crystal & symmetry & functional & density [g/cm³] & energy above competing phases [meV/atom] & states at Fermi level [per eV per atom] \\
\hline
ZrTeSe & #156 & optB86b-vdW & 5.98 & 2 & 0.23 \\